Q: What does DFT-PBEsol give for a (10-10)-oriented surface of TiCu2 (P6/mmm, #191) (10.9 Å slab)?
A: The E_surf is 2.37 J m-2.

Q: What does DFT (r2SCAN) give for a (100)-oriented surface of LaFeO3 (Cmcm, #63)?
A: The E_surf is 0.83 J m-2.

Task: estimate the DFT (r2SCAN) result for a (010)-oriented surface of ZnAlON (Pmc21, #26) (O termination above Al).
Answer: E_surf 1.85 J m-2

Task: estimate the DFT (r2SCAN) result for a (211)-oriented surface of W3Al (Pm-3n, #223) (W termination above WAl).
Answer: E_surf 3.17 J m-2

Task: estimate the DFT (r2SCAN) result for a (0001)-oriented surface of SrCdInBi2 (R-3m, #166).
Answer: E_surf 0.39 J m-2

Task: estimate the DFT (r2SCAN) result for a (100)-oriented surface of C15 CaPd2.
Answer: E_surf 1.23 J m-2

Task: estimate the DFT (r2SCAN) result for a (01-12)-oriented surface of TlBe2(BO3)F2 (R32, #155) (F termination above Be).
Answer: E_surf 0.64 J m-2

Q: What does r²SCAN+rVV10 give for a (10-14)-oriented surface of Na3NdBr6 (R-3, #148)?
A: The E_surf is 0.24 J m-2.

Q: What does DFT (r2SCAN) give for a (100)-oriented surface of Sc6Co2Al (Immm, #71)?
A: The E_surf is 1.37 J m-2.

Q: What does DFT (r2SCAN) give for a (100)-oriented surface of SmCoGa5 (P4/mmm, #123) (half a plane of Ga termination above SmCoGa2)?
A: The E_surf is 1.27 J m-2.

Q: What does hybrid DFT (HSE06) give for a (11-20)-oriented surface of YScPd2Ga2 (P-3m1, #164) (6.6 Å slab) (remark: doubtful: it includes the strain energy of another functional's geometry)?
A: The E_surf is 1.58 J m-2.

Q: What does DFT (r2SCAN) give for the (10-11) surface of Sc5Si3 (P63/mcm) (ending in half a plane of Sc over Si)?
A: The E_surf is 1.65 J m-2.

Task: estimate the r²SCAN+U result for a (010)-oriented surface of AgZnNiF6 (C2/c, #15) (Zn termination above 2 F and NiF2).
Answer: E_surf 0.53 J m-2

Q: What does DFT (r2SCAN) give for a (001)-oriented surface of Mn3Al2B2 (Cmmm, #65) (half a plane of Mn termination above Al2B2)?
A: The E_surf is 2.08 J m-2.

Task: estimate the DFT (r2SCAN) result for the (21-30) surface of VAl5 (P6322).
Answer: E_surf 1.39 J m-2

Q: What does DFT (r2SCAN) give for a (110)-oriented surface of Li2Cd3SiTe3S3 (P1, #1)?
A: The E_surf is 0.32 J m-2.